First-principles data

La5Cr5O14 (C2), (101) surface
functional: r²SCAN+U
remark: may be polar
surface energy: 1.49 J/m^2

Sr2In3Bi3(001) surface (Pmmm), terminated by a half layer of InBi, with In beneath
functional: r²SCAN+rVV10
WF: 4.48 eV

CaFeCoGe2 (I-4m2)
functional: DFT (r2SCAN)
mean Fe spin magnetic moment including the spin polarization it induces: 2.41 Bohr magnetons
mean Co spin magnetic moment including the spin polarization it induces: 1.05 Bohr magnetons

RbK3Se2 (P-4m2)
functional: optPBE-vdW
V/N: 39.8 Å³ per atom

La4TaN5 (I4)
functional: DFT (r2SCAN)
incompressibility: 123 GPa

PtZnAu2 (I4/mmm)
functional: PET-OMAD-S (machine-learned potential)
incompressibility: 161 GPa

Y4NiAl (F-43m)
functional: DFT (r2SCAN)
main component Vzz of the EFG tensor at Ni: 6.65 ×10²¹ V/m²
quadrupole asymmetry parameter for nickel: 0.00
Ni quadrupolar coupling constant CQ (absolute value): 26.1 MHz
highest nuclear quadrupole resonance frequency of nickel: 13.0 MHz
main component Vzz of the EFG tensor at Al: 1.17 ×10²¹ V/m²
quadrupole asymmetry parameter for aluminum: 0.00

Li2InAlS4 (I-4)
functional: hybrid DFT (HSE06)
calculated bandgap: 4.08 eV